Calculated properties

Formula; Symmetry; Theory; min. optical phonon freq. at Γ (imag. as negative) [1/cm]
tetragonal Mg3PtCu2; P4/mmm; GGA-PBEsol; 90.94